Computed values

We ran DFT-r2SCAN on Ba2Au6AlBi [R-3m] and found that its electric field gradient (EFG) V$_{zz}$ at bismuth nuclei is 45.6 ×10²¹ V/m², its quadrupole asymmetry parameter for bismuth is 0.00, its magnitude of the Bi quadrupole coupling constant is 465 MHz and its highest ν$_{NQR}$(Bi) is 77.5 MHz.
We ran PET-MAD-S 1.6 (machine-learned potential) on In2PAs [R3m] and found that its frequency of the lowest Γ-point optical mode (negative values denote imaginary frequencies) is 37.45 cm^-1.
When CaGaH$_{5}$ [P2$_{1}$] is calculated with DFT-PBEsol, the frequency of the lowest Γ-point optical mode (negative values denote imaginary frequencies) is 28.08 cm^-1, the mean clamped-ion dielectric constant is 5.282 and the directionally averaged long-wavelength refractive index is 2.298.
We ran DFT-r2SCAN on CsK$_{2}$(O$_{2}$)$_{3}$ [P6/mmm] and found that its electron density-of-states effective mass is 6.6 m0, its conduction band effective density of states N$_{c}$ at 300 K is 4.2e+20 cm⁻³, its gap to the next-higher conduction band in the same spin channel is 0.34 eV, its effective mass (holes) is 6.6 m0, its hole DOS effective mass is 5.6 m0 and its effective valence band density of states (300 K) is 3.4e+20 cm⁻³.
We ran r2SCAN with HSE06 band edges on a vacancy on the O sublattice in natrotantite (Na$_{2}$Ta$_{4}$O$_{11}$) (36f site at (0.03, 0.28, 0.53), most favorable growth conditions for the defect) (remark: further charges may be stable) and found that its ΔH$_{f}$ (E$_{F}$ = E$_{VBM}$ + E$_{g}$/2) is -0.91 eV.
We ran DFT (LDA) on a (100)-oriented surface of ordered Cs$_{0.5}$Rb$_{0.5}$HCl$_{2}$ [I422] (film thickness 14.3 Å) and found that its surface electron affinity (EA) is 2.24 eV.
When interstitial N in non-crystalline Al$_{2}$HfO$_{5}$ (site-averaged) is calculated with DFT-r2SCAN (remark: the same calculation in HSE06 failed its lab check; a learned potential made the glass), the transition level ε(0/1+) measured from the VBM is 1.04 eV, the transition level ε(1-/0) measured from the VBM is 1.58 eV, the transition level ε(2-/1-) measured from the VBM is 2.55 eV, the transition level ε(3-/2-) measured from the VBM is 2.09 eV, the transition level ε(1-/1+) measured from the VBM is 1.31 eV and the transition level ε(3-/1-) measured from the VBM is 2.32 eV.
When a (110)-oriented surface of Mg$_{3}$Sc$_{4}$Al [P4/mmm] (film thickness 7.4 Å) is calculated with DFT-PBEsol, the γ$_{surf}$ is 1.25 J m-2.
We ran r2SCAN+rVV10 on Cmce Ba5Sb4(001) on Fm-3m BaSe(100), fit 2 and found that its W$_{sep}$ is 0.511 J m-2, its minimum atom–atom distance between film and substrate is 3.19 Å and its interface dipole Δ is -0.398 eV.
When silver(III) oxide [Fdd2] is calculated with r2SCAN+SOC (remark: The undoped crystal's own electrons and holes change the coefficient by 10 μV/K or more up to 10¹⁹ per cm³ at 600 K and up to 10²⁰ at 900 K, and the second set's often at heavier doping and lower temperature too. Those values, of which some even have their sign reversed, hang on the gap, and on giving electrons and holes the same relaxation time. r2SCAN usually makes a gap too narrow. HSE06 gives these bands a gap of 1.71 eV), the intrinsic S at T = 600 K (DOS scattering model) is -610 μV K⁻¹ and the intrinsic S at T = 900 K (DOS scattering model) is -418 μV K⁻¹.
We ran DFT-r2SCAN on Cs$_{2}$TlZrOF$_{5}$ [I4mm] and found that its r2SCAN gap without SOC is 4.60 eV.
When non-crystalline arsenic-selenium-sulfur (8 at.% As, 9 at.% Se and 83 at.% S) is calculated with r2SCAN+rVV10 (remark: a learned potential made the glass), the material density is 2.422 g/cm³, the Young's modulus (Y) is 10.101 GPa, the average coordination number is 2.077, the average bond length d$_{avg}$ is 2.136 Å and the ΔE$_{f}$ is 0.065 eV per atom.
We ran DFT-r2SCAN on ordered Ba$_{0.5}$Ca$_{2.5}$Mg [Immm] and found that its nearest-neighbour bond length d(Ca–Mg) is 3.55 Å and its nearest-neighbour bond length d(Ba–Mg) is 4.01 Å.
We ran r2SCAN+rVV10 on LuPoBr [Pmmn] and found that its E_above_hull is 34 meV atom⁻¹, its cohesive energy E$_{c}$ is 4.39 eV per atom, its D$_{calc}$ is 7.48 g/cm³ and its E$_{form}$ (SOC) is -1.478 eV per atom.
When a Tb atom occupying a Hg lattice site in HgRh$_{2}$Se$_{4}$ [Fd$\bar{3}$m] (at the defect's most favorable μ limit) is calculated with r2SCAN with HSE06 band edges (remark: further charges may be stable), the E$_{f}$(q = +1, E$_{F}$ = E$_{VBM}$) is 0.90 eV and the E$_{f}$(q = 0, E$_{F}$ = E$_{VBM}$) is 1.84 eV.
We ran r2SCAN+D3(BJ) on a neutral Cl interstitial in Cs2SnCl4Br2 [I4/mmm] (36-atom cell, from the pure elements) (remark: doubtful: it includes the strain energy of another functional's geometry) and found that its E$_{form}$ is 1.16 eV.
When ZnNiMnF$_{6}$ [P$\bar{3}$1c] is calculated with r2SCAN+U, the single-axis rms displacement u$_{rms}$ (Zn, 298 K) is 0.089 Å, the single-axis rms displacement u$_{rms}$ (Ni, 298 K) is 0.082 Å, the single-axis rms displacement u$_{rms}$ (Mn, 298 K) is 0.084 Å and the single-axis rms displacement u$_{rms}$ (F, 298 K) is 0.103 Å.
We ran r2SCAN+SOC on electrons in BaMg5Sb4 [P-3m1] (remark: The undoped crystal's own electrons and holes change the coefficient by 10 μV/K or more up to 10¹⁸ per cm³ at 600 K and up to 10¹⁹ at 900 K, and the second set's often at heavier doping and lower temperature too. Those values hang on the gap, and on giving electrons and holes the same relaxation time. r2SCAN usually makes a gap too narrow. HSE06 gives these bands a gap of 0.65 eV) and found that its maximum PF/τ at 300 K is 12 ×10¹⁰ W/(m K² s), its maximum PF/τ at 600 K is 30 ×10¹⁰ W/(m K² s) and its maximum PF/τ at 900 K is 52 ×10¹⁰ W/(m K² s).
When Mg$_{14}$NiFeO$_{16}$ [P4/mmm] is calculated with r2SCAN+U shifted to the HSE06 gap, the photon energy at which the direct absorption coefficient reaches 1 μm⁻¹ is 4.64 eV, the calculated absorption threshold measured from the band-gap energy is 0.99 eV, the photon energy at which the direct absorption coefficient reaches 10 μm⁻¹ is 5.28 eV, the linear absorption coefficient (direct transitions, 589 nm) is 0.00 per μm and the η$_{max}$ of an ideal 0.5 μm thick solar cell (direct transitions only) is 0.1 %.
When K3Mn2I8 [R-3m] is calculated with r2SCAN+U+rVV10, the Fermi-level DOS projected onto Mn 3d orbitals (per eV per Mn atom) is 0.30 and the Fermi-level DOS projected onto I 5p orbitals (per eV per I atom) is 0.77.
We ran DFT-r2SCAN on NiPd6Au2 [Fmmm] and found that its DOS(E$_{F}$) (with SOC) is 0.84 per eV per atom.
We ran DFT-r2SCAN on Mg$_{2}$B$_{24}$C [P$\bar{4}$n2] and found that its Kurtz–Perry effective second-harmonic generation coefficient d$_{KP}$ is 4.56 pm/V, its largest nonlinear optical coefficient d with fundamental and second harmonic polarised in the same direction is 6.23 pm/V and its nonlinear optical Miller delta δ$_{M}$ is 0.014 pm/V.
We ran DFT-r2SCAN on MgGa$_{2}$SnO$_{6}$ [R3] and found that its a-axis lattice constant is 5.126 Å, its cell parameter along the c axis is 13.77 Å, its D$_{calc}$ is 6.017 g/cm³ and its average nearest-neighbour interatomic distance is 1.954 Å.
We ran DFT-r2SCAN on Fe2Pd2Au [C2/m] and found that its ħω_p is 5.74 eV, its rms Fermi velocity ⟨v_F²⟩^(1/2) is 6.07 ×10⁵ m/s, its ρλ is 11.9 ×10⁻¹⁶ Ω m², its minimum unscreened plasma frequency is 5.66 eV, its maximum plasma frequency is 5.82 eV and its resistivity scaling figure of merit ρλ for the best axis is 11.3 ×10⁻¹⁶ Ω m².